crystal; symmetry; system; functional; remark; result
La₃BeAlS₇; P6₃; -; DFT (r2SCAN); -; "isochoric heat capacity (50 K) 66 J/(mol K); isochoric heat capacity (100 K) 154 J/(mol K); isochoric heat capacity (200 K) 239 J/(mol K); isochoric heat capacity (298 K) 268 J/(mol K); isochoric heat capacity (600 K) 290 J/(mol K); isochoric heat capacity (1000 K) 296 J/(mol K)"
As–Sb–Te glass (20 at.% As, 38 at.% Sb and 42 at.% Te); -; -; r2SCAN+rVV10; a learned potential made the glass; "vibrational entropy at 300 K 5.79 k_B per atom; zero-point energy 19.0 meV/atom"
CaLa₂Ag₃; P4/mmm; -; DFT (r2SCAN); -; "energy above hull 23 meV/atom; cohesive energy 3.36 eV/atom; states at Fermi level 0.80 per eV per atom; unenhanced Sommerfeld coefficient 11.34 mJ/(mol K²); density 6.61 g/cm³"
Ag₃CrTi₃S₈; R3̄m; -; DFT (r2SCAN); -; "energy above hull 78 meV/atom; cohesive energy 4.34 eV/atom; states at Fermi level 0.21 per eV per atom; unenhanced Sommerfeld coefficient 7.5 mJ/(mol K²); density 4.61 g/cm³"
Pr₃Co₃Ga; Cmcm; -; DFT (r2SCAN); -; "energy above hull 79 meV/atom; states at Fermi level 0.66 per eV per atom; unenhanced Sommerfeld coefficient 10.99 mJ/(mol K²); density 7.44 g/cm³; net moment without 4f moments 0.00 μB per formula unit"
Sc2Pt2Ga3Ge; Cm; -; DFT (r2SCAN); -; "energy above hull 14 meV/atom; cohesive energy 4.89 eV/atom; states at Fermi level 0.24 per eV per atom; unenhanced Sommerfeld coefficient 4.48 mJ/(mol K²); density 9.40 g/cm³; formation energy with spin-orbit coupling -0.909 eV/atom"
MgSi2B12; Pnma; -; DFT (r2SCAN); -; "vibrational entropy (50 K) 2 J/(mol K); vibrational entropy (100 K) 12 J/(mol K); vibrational entropy (200 K) 58 J/(mol K); vibrational entropy (298 K) 118 J/(mol K); vibrational entropy (600 K) 297 J/(mol K); vibrational entropy (1000 K) 465 J/(mol K)"
W₂As₃; C2/m; -; DFT (r2SCAN); -; "energy above hull 0.0 meV/atom; cohesive energy 5.01 eV/atom; states at Fermi level 0.33 per eV per atom; unenhanced Sommerfeld coefficient 3.95 mJ/(mol K²); density 11.26 g/cm³; formation energy with spin-orbit coupling -0.080 eV/atom"
CsTlNpTe3; P21/m; -; r2SCAN+rVV10; -; "cohesive energy 3.60 eV/atom; states at Fermi level 0.25 per eV per atom; unenhanced Sommerfeld coefficient 3.54 mJ/(mol K²); density 6.69 g/cm³; formation energy with spin-orbit coupling -0.969 eV/atom"
CoPd₂PtTe₆; R3̄; at 1.5 GPa; PBEsol+DMFT; -; electronic heat capacity coefficient γ 11.86 mJ/(mol K²)
amorphous Ni82Co12P6; -; -; DFT (r2SCAN); "a learned potential made the glass; some cells are partly ordered"; "vibrational entropy at 300 K 3.64 k_B per atom; zero-point energy 36.7 meV/atom"
ordered Ta₀.₅Nb₁.₅TiPt; C2; -; PBEsol+DMFT; -; electronic heat capacity coefficient γ 7.340 mJ/(mol K²)
Y₄Pd₃Au; Pmm2; -; DFT (r2SCAN); -; "energy above hull 0.0 meV/atom; cohesive energy 4.96 eV/atom; states at Fermi level 0.62 per eV per atom; unenhanced Sommerfeld coefficient 11.76 mJ/(mol K²); density 7.97 g/cm³; formation energy with spin-orbit coupling -0.940 eV/atom"
RhPtGa₄; I4₁/amd; -; DFT (r2SCAN); -; "energy above hull 52 meV/atom; cohesive energy 4.30 eV/atom; states at Fermi level 0.39 per eV per atom; unenhanced Sommerfeld coefficient 5.58 mJ/(mol K²); density 9.37 g/cm³; formation energy with spin-orbit coupling -0.544 eV/atom"
Cu₆FeGeS₈; F4̄3m; -; DFT (r2SCAN); -; "energy above hull 6 meV/atom; cohesive energy 3.89 eV/atom; states at Fermi level 0.48 per eV per atom; unenhanced Sommerfeld coefficient 18.1 mJ/(mol K²); density 4.46 g/cm³"
Y₂IrCu; P2₁/m; -; DFT (r2SCAN); -; "energy above hull 0.0 meV/atom; cohesive energy 5.45 eV/atom; states at Fermi level 0.77 per eV per atom; unenhanced Sommerfeld coefficient 7.28 mJ/(mol K²); density 8.39 g/cm³; formation energy with spin-orbit coupling -0.627 eV/atom"
WIr3Co2; C2/m; -0.75% uniaxial strain along [001]; PBEsol+DMFT; -; electronic heat capacity coefficient γ 23.136 mJ/(mol K²)
Mg₃Pt₁₂Si; P4/mmm; -; DFT (r2SCAN); -; "energy above hull 67 meV/atom; cohesive energy 5.43 eV/atom; states at Fermi level 0.78 per eV per atom; unenhanced Sommerfeld coefficient 29.4 mJ/(mol K²); density 16.91 g/cm³; formation energy with spin-orbit coupling -0.527 eV/atom"
double perovskite Sr₂AlNbO₆; -; -; DFT (r2SCAN); -; "vibrational entropy (50 K) 11 J/(mol K); vibrational entropy (100 K) 48 J/(mol K); vibrational entropy (200 K) 130 J/(mol K); vibrational entropy (298 K) 199 J/(mol K); vibrational entropy (600 K) 349 J/(mol K); vibrational entropy (1000 K) 471 J/(mol K)"
Ba₂Pt₃AgIn₄; P4̄m2; -; DFT (r2SCAN); -; "energy above hull 19 meV/atom; cohesive energy 4.05 eV/atom; states at Fermi level 0.53 per eV per atom; unenhanced Sommerfeld coefficient 12.5 mJ/(mol K²); density 9.47 g/cm³; formation energy with spin-orbit coupling -0.674 eV/atom"
BiCuS; Pnma; -; DFT (r2SCAN); -; "energy above hull 75 meV/atom; cohesive energy 3.21 eV/atom; states at Fermi level 0.03 per eV per atom; unenhanced Sommerfeld coefficient 0.21 mJ/(mol K²); density 7.06 g/cm³; formation energy with spin-orbit coupling -0.148 eV/atom"
Ni5AlSe2; I4/mmm; +2.25% biaxial strain in the (001) plane, other dimensions held; PBEsol+DMFT; -; electronic heat capacity coefficient γ 13.344 mJ/(mol K²)
BiSn₄Te₃; I4/mmm; -; r2SCAN+rVV10; -; "energy above hull 40 meV/atom; cohesive energy 3.16 eV/atom; states at Fermi level 0.42 per eV per atom; unenhanced Sommerfeld coefficient 7.92 mJ/(mol K²); density 7.07 g/cm³; formation energy with spin-orbit coupling -0.162 eV/atom"
ScPt2Au; I4/mmm; -; DFT (r2SCAN); -; "energy above hull 57 meV/atom; cohesive energy 5.63 eV/atom; states at Fermi level 0.33 per eV per atom; unenhanced Sommerfeld coefficient 3.16 mJ/(mol K²); density 15.89 g/cm³; formation energy with spin-orbit coupling -0.912 eV/atom"